DFT results

CuIr2B(0001) slab [P6_3/mmc], slab: large by r2SCAN meta-GGA -> H2O adsorption energy (r2SCAN) -0.56 eV, NH3 adsorption energy (r2SCAN) -1.21 eV, H2O adsorption energy minus NH3 adsorption energy with the r2SCAN meta-GGA functional 0.65 eV
Nb2CSe2 [R-3m] by RPA@r²SCAN -> E_form -0.89 eV per atom
NbHfSi [Ima2] by PET-OMat-S (machine-learned potential) -> bulk modulus K 158 GPa
MoNa3O4Cl [P4/nmm] by GGA-PBE -> E_form -2.04 eV per atom
zinc-blende MgTe by an optimally tuned hybrid (PBE-based) -> tuned short-range Hartree–Fock exchange fraction 42.0 %, Wannier spread Ω of the orbital used for tuning 2.84 Å²
BiSeAt [P3m1] by r²SCAN shifted to the HSE06 gap + spin-orbit coupling -> calculated E_onset − E_g 0.06 eV, direct absorption edge (α = 10 μm⁻¹) 0.68 eV, absorption coefficient at 589 nm from direct transitions 36 per μm, ideal solar cell efficiency for a 0.5 μm thick absorber with direct absorption only 11.3 %
MnN2H6Br2 [C2/m] by r²SCAN+U+rVV10 -> E_form -0.70 eV per atom; vs expt.: MnN2H6Br2 (phase not stated): formation enthalpy = -154.7 kcal/mol (single crystal, 298.15 K)
TiCo4Pt [F-43m] by PBEsol+DMFT -> largest long-lived d-shell local moment in the paramagnetic state 0.708 Bohr magnetons, max. d-shell μ_inst 1.610 Bohr magnetons, quasiparticle mass enhancement 2.031
Sr4CoHfO8 [Cmmm] by r²SCAN+U -> total magnetic moment per atom 0.00 Bohr magnetons per atom
CdMg2Be3Se6 [C2] by GGA-PBEsol -> bulk modulus K 62 GPa
AgMg2InSe4 [Cm], (001) surface, ending in Mg over Se, from the bulk band edges by HSE06 hybrid DFT -> conduction band minimum below the vacuum level 4.15 eV
ordered IrGa0.75Al0.25 [P4/mmm] by r2SCAN meta-GGA -> bulk modulus K 248 GPa